DFT results

* Al4SbBi3 [P-43m]: HSE06 volume of the unit cell 250.6 Å³, number of formula units Z 1, volume per atom 31.32 Å³
* vacancy-ordered double perovskite cesium hexachlorostannate [No. 225]: PBEsol conventional cell volume 1106 Å³, number of formula units Z 4
* monoclinic ZnCd2Hg3S3Te3 [No. 8]: PBEsol volume of the conventional unit cell 683.5 Å³, number of atoms in the cell 24
* monoclinic Na3Li3Lu4O9 [No. 8]: HSE06 unit cell volume 491.0 Å³, number of atoms in the cell 38, volume per atom 12.92 Å³
* half-Heusler lithium zinc phosphide: r2SCAN+D3(BJ) unit cell volume 181.0 Å³, number of formula units Z 4
* orthorhombic selenium dioxide (SeO2) [No. 19]: r2SCAN+rVV10 volume of the conventional unit cell (Z = 4) 173.0 Å³, volume per atom 14.42 Å³
* tetragonal ordered SrPt2In0.5Ga1.5 [No. 115]: r2SCAN unit cell volume (10 atoms) 206.0 Å³
* CaPtSi [P4/nmm]: MACE-MPA-0 (machine-learned potential) volume of the conventional unit cell 124.1 Å³, number of atoms in the cell 6
* orthorhombic CuInTeS [No. 24]: HSE06 unit-cell volume (16 atoms) 413.1 Å³
* hexagonal ordered Mo0.5W0.5Co2 [No. 187]: EAM (force field) conventional cell volume (12 atoms) 154.6 Å³
* monoclinic Nb2PtNiSi2 [No. 11]: MACE-MPA-0 (machine-learned potential) volume of the conventional unit cell 173.5 Å³, number of formula units Z 2
* rhombohedral lead titanate (PbTiO3) [No. 160]: PET-OMAD-S (machine-learned potential) cell volume (hexagonal axes) 184.8 Å³, number of atoms in the cell 15
* tetragonal ordered Mg0.25Cd0.25Zn0.5S [No. 82]: r2SCAN cell volume V (16 atoms) 346.7 Å³
* hexagonal Hf4MgGaN2 [No. 187]: optB88-vdW cell volume V 130.6 Å³, number of formula units Z 1
* monoclinic gallium antimonate (GaSbO4) [No. 12]: PBEsol volume of the unit cell 301.4 Å³, number of formula units Z 4
* cubic indium monosulfide (InS) [No. 221]: r2SCAN unit cell volume (2 atoms) 41.07 Å³, volume per atom 20.54 Å³